DFT results

compound & symmetry & system & theory & frequency below which heat is carried in 100 nm grains (50%) [cm-1] & frequency below which heat is carried in 100 nm grains (90%) [cm-1] \\
\hline
AgCrTiS$_{4}$ & I2$_{1}$2$_{1}$2$_{1}$, No. 24 & for T = 300 K & r²SCAN & 50 & 169 \\
ordered Mg$_{0.25}$Cd$_{0.5}$Zn$_{0.25}$O & Imma, No. 74 & for T = 300 K & r²SCAN & 74 & 258 \\
Sr2GaNbO6 & C2/m & at 300 K & r²SCAN & 156 & 356 \\
SrGa2(P2O7)2 & P-1 & at 600 K & r²SCAN & 100 & 403 \\
zincblende MnS & - & for T = 300 K & r²SCAN & 64 & 121 \\
O′3-type Na$_{3}$Co$_{2}$SbO$_{6}$ & - & for T = 300 K & r2SCAN+U & 104 & 231 \\
LiCo$_{5}$S$_{8}$ & F-43m, No. 216 & for T = 300 K & r²SCAN & 83 & 177 \\
Ca$_{6}$HfO$_{8}$ & Fm-3m, No. 225 & for T = 300 K & r²SCAN & 91 & 260 \\
CuFe$_{2}$Rh$_{3}$S$_{8}$ & R3m, No. 160 & for T = 600 K & r²SCAN & 63 & 126 \\
LaCuW$_{2}$O$_{8}$ & P-1, No. 2 & for T = 300 K & r²SCAN & 42 & 197 \\
EuAl2Se4 & Cccm & at 300 K & r2SCAN+rVV10 & 59 & 188 \\
CdAl$_{4}$As$_{4}$Se & R3m, No. 160 & for T = 300 K & r²SCAN & 94 & 148 \\
CuIn$_{2}$PS$_{2}$ & I-4m2, No. 119 & for T = 600 K & r²SCAN & 46 & 93 \\
SrGaGeH & P3m1, No. 156 & for T = 300 K & r²SCAN & 80 & 137 \\
CaH$_{2}$P$_{2}$O$_{7}$ & C2/c, No. 15 & for T = 300 K & r²SCAN & 64 & 207 \\
Mg$_{2}$Al$_{2}$Se$_{5}$ & P-3m1, No. 164 & for T = 300 K & r2SCAN+rVV10 & 79 & 125 \\